Computed values

[r2SCAN+rVV10] triclinic CsNaSiS₃ [P-1]: unit-cell volume = 327.7 Å³, number of formula units Z = 2, volume per atom = 27.31 Å³
[HSE06 hybrid DFT] tetragonal HfVAl₂ [P4/mmm]: unit-cell volume (Z = 1) = 65.37 Å³, volume per atom = 16.34 Å³
[r2SCAN meta-GGA] Heusler Fe₂VAl: unit-cell volume = 181.0 Å³, number of formula units Z = 4
[r2SCAN meta-GGA] orthorhombic ThCoP [Pnma]: unit-cell volume = 218.5 Å³, number of atoms in the cell = 12
[PET-OMAD-S (machine-learned potential)] tetragonal KNa₃In₄Te₈ [P422]: unit-cell volume = 492.4 Å³, number of formula units Z = 1
[DFT-LDA] PbB2Se2S2 [C2]: unit-cell volume (14 atoms) = 272.6 Å³
[r2SCAN meta-GGA] Fe9GaGe2 [I4/mmm]: unit-cell volume = 291.4 Å³, number of atoms in the cell = 24, volume per atom = 12.14 Å³
[DFT (PBEsol)] CaMgAg4Se8 [I-4]: unit-cell volume (Z = 2) = 633.5 Å³
[r2SCAN meta-GGA] hexagonal Sc₃Ni₂Al₄ [P-6]: unit-cell volume (Z = 1) = 149.0 Å³, volume per atom = 16.56 Å³
[PBE+D3(BJ)] hexagonal TiMoS₄ [P-6m2]: unit-cell volume (Z = 1) = 106.3 Å³
[PET-OMAD-S (machine-learned potential)] orthorhombic SrCaMgAsSb [Cmc2₁]: unit-cell volume = 574.7 Å³, number of formula units Z = 4, volume per atom = 28.73 Å³
[MACE-MPA-0 (machine-learned potential)] Co2PtNi [C2/m]: unit-cell volume = 99.12 Å³, number of atoms in the cell = 8
[r2SCAN meta-GGA] orthorhombic CdIn₂S₄ [Fmm2]: unit-cell volume (28 atoms) = 726.1 Å³, volume per atom = 25.93 Å³
[DFT-LDA] monoclinic In₂SeS [C2/m]: unit-cell volume = 373.9 Å³, number of formula units Z = 4
[HISS] Ni2Ag3 [R-3m] (remark: doubtful): unit-cell volume (hexagonal axes, Z = 3) = 232.3 Å³
[WC] orthorhombic MgLaPdSi₂ [F222]: unit-cell volume = 382.0 Å³, number of formula units Z = 4, volume per atom = 19.10 Å³